Simulation summary

At the r2SCAN level, VSnS4 (P21/c) (remark: doubtful) shows a lowest zone-center optical phonon frequency (negative if imaginary) of 56.85 1/cm. At the PBEsol level, MgAuCu₂ (I4/mmm, no. 139) shows a lowest zone-center optical phonon frequency (negative if imaginary) of 129.7 1/cm, an ab-plane electron-phonon resistivity at 300 K of 4.217 μΩ cm, a c-axis electron-phonon resistivity at 300 K of 3.678 μΩ cm, a λep of 0.218 and an electronic mean free path ℓ at 300 K of 21.37 nm. At the PBEsol level, W2GaSi3 (P4mm) shows a lowest zone-center optical phonon frequency (negative if imaginary) of 138.1 1/cm, an ab-plane electron-phonon resistivity at 300 K of 15.94 μΩ cm, a c-axis electron-phonon resistivity at 300 K of 52.40 μΩ cm, a λep of 0.232 and an electronic mean free path ℓ at 300 K of 9.173 nm. According to PET-OMat-S+D3(BJ) (machine-learned potential), B₃PSb₂ (P3m1, no. 156) has a lowest zone-center optical phonon frequency (negative if imaginary) of 60.11 1/cm. According to PBEsol, Bi₂TlO₄F (C2/m, no. 12) has a lowest zone-center optical phonon frequency (negative if imaginary) of 51.18 1/cm, a mean clamped-ion dielectric constant of 6.701 and a n_avg (long-wavelength limit, mean over directions) of 2.589. At the r2SCAN level, zinc-blende boron nitride (applied [110]–[001] shear of +3%) shows a lowest zone-center optical phonon frequency (negative if imaginary) of 996.5 1/cm. At the HSE06 level, Ca₄ZnO₅ (I4, no. 79) (applied [001]–[110] shear of +3.6%) shows a lowest zone-center optical phonon frequency (negative if imaginary) of 98.08 1/cm. At the r2SCAN level, Ca₃PbF₈ (Pm-3m, no. 221) ((001) plane strained biaxially by +1.6%) shows a lowest zone-center optical phonon frequency (negative if imaginary) of 91.85 1/cm, a mean clamped-ion dielectric constant of 2.437, a n_avg (long-wavelength limit, mean over directions) of 1.561 and a linear birefringence (e-ray index minus o-ray index) of -0.009. At the PBEsol level, cesium hexafluorotitanate (P-3m1, no. 164) (in the Cs₂HfF₆ lattice) shows a lowest zone-center optical phonon frequency (negative if imaginary) of 42.49 1/cm, a mean clamped-ion dielectric constant of 2.392 and a n_avg (long-wavelength limit, mean over directions) of 1.547. According to HSE06+D3(BJ), GeBiTe₂Se (C2, no. 5) ((001) plane strained biaxially by +1%) has a lowest zone-center optical phonon frequency (negative if imaginary) of 21.51 1/cm. According to PET-MAD-S 1.6 (machine-learned potential), CaMgZnAl (F-43m, no. 216) has a lowest zone-center optical phonon frequency (negative if imaginary) of 99.95 1/cm. At the r2SCAN+D3(BJ) level, AsOF (P-1, no. 2) shows a lowest zone-center optical phonon frequency (negative if imaginary) of 90.75 1/cm. According to HSE06, LuIr₄Au (F-43m, no. 216) has a lowest zone-center optical phonon frequency (negative if imaginary) of -53.39 1/cm. According to HSEsol, La₃Ga₂ (I4/mmm, no. 139) ((001) plane strained biaxially by -3%) (remark: doubtful: it relaxed to a cell whose proportions differ from the given one's by over 8%) has a lowest zone-center optical phonon frequency (negative if imaginary) of 47.59 1/cm. At the r2SCAN level, Mg₄HgZnTe₆ (P3m1, no. 156) (in the Cd₄HgZnTe₆ lattice) shows a lowest zone-center optical phonon frequency (negative if imaginary) of 19.03 1/cm. According to MACE-MPA-0 (machine-learned potential), HfPdCu₄ (F-43m, no. 216) has a lowest zone-center optical phonon frequency (negative if imaginary) of 86.68 1/cm. At the HSE12s level, TaTiGe (I4/mmm) shows a lowest zone-center optical phonon frequency (negative if imaginary) of 76.33 1/cm. According to BEEF-vdW, SnGeSe₄ (C2/m, no. 12) ((100) plane strained biaxially by +1.5%) has a lowest zone-center optical phonon frequency (negative if imaginary) of 62.39 1/cm. According to r2SCAN, InAl₃Ga₃P₄Sb₃ (Cm, no. 8) ((001) plane strained biaxially by -1.5%) has a lowest zone-center optical phonon frequency (negative if imaginary) of 36.70 1/cm. According to r2SCAN+D3(BJ), oxygen (Cmcm, no. 63) (under 3 GPa pressure) has a lowest zone-center optical phonon frequency (negative if imaginary) of 135.9 1/cm. At the SevenNet-0 (machine-learned potential) level, InGa₃P₂As₂ (Amm2, no. 38) shows a lowest zone-center optical phonon frequency (negative if imaginary) of 62.65 1/cm. At the rigid-ion Morse (force field) level, ZrSnO₄ (I-4m2, no. 119) ((001)-plane biaxial strain: +2.4%, cell clamped out of plane) shows a lowest zone-center optical phonon frequency (negative if imaginary) of 175.4 1/cm. At the GAM level, AgPN₂ (I-42d, no. 122) shows a lowest zone-center optical phonon frequency (negative if imaginary) of 91.27 1/cm, a mean clamped-ion dielectric constant of 5.536, a n_avg (long-wavelength limit, mean over directions) of 2.353 and a linear birefringence (e-ray index minus o-ray index) of -0.052. According to PET-MAD-S 1.6 (machine-learned potential), La₃AgAl₃Ge₂ (P-62m, no. 189) has a lowest zone-center optical phonon frequency (negative if imaginary) of 53.11 1/cm. According to PBEsol, PtIn₄ (Im-3m, no. 229) has a lowest zone-center optical phonon frequency (negative if imaginary) of -36.93 1/cm. According to PBEsol, Ba₂RuRhGe₂ (P-4m2, no. 115) (-1% axial strain in the [100] direction) has a lowest zone-center optical phonon frequency (negative if imaginary) of 71.41 1/cm. According to PET-OMat-S (machine-learned potential), MnFeAu₄Zn₂ (P4/mmm, no. 123) has a lowest zone-center optical phonon frequency (negative if imaginary) of 20.35 1/cm. According to r2SCAN, Sn₂Ge₇Si₃ (P3m1, no. 156) (applied [1-100]–[11-20] shear of +4.5%) has a lowest zone-center optical phonon frequency (negative if imaginary) of 37.75 1/cm. According to r2SCAN, double perovskite strontium aluminum niobate (+0.8% axial strain in the [110] direction) has a lowest zone-center optical phonon frequency (negative if imaginary) of 33.11 1/cm, a mean clamped-ion dielectric constant of 4.237 and a n_avg (long-wavelength limit, mean over directions) of 2.058. At the PBEsol level, rhombohedral lanthanum gallate (-3% axial strain in the [0001] direction) shows a lowest zone-center optical phonon frequency (negative if imaginary) of 75.93 1/cm, a mean κ_lat (T = 300 K) of 4.707 W/m·K, a lattice thermal conductivity perpendicular to the c axis at 300 K of 4.380 W/m·K, a κL,c(300 K) of 5.362 W/m·K and an average κL at 300 K (isotopically pure) of 4.716 W/m·K. At the PBEsol level, FrLi₃S₂ (P-3m1, no. 164) shows a lowest zone-center optical phonon frequency (negative if imaginary) of -68.75 1/cm, a mean clamped-ion dielectric constant of 3.079, a n_avg (long-wavelength limit, mean over directions) of 1.755 and a linear birefringence (e-ray index minus o-ray index) of -0.065. According to PET-OMat-S (machine-learned potential), In₄AlN₄Sb (R3m, no. 160) has a lowest zone-center optical phonon frequency (negative if imaginary) of 37.16 1/cm.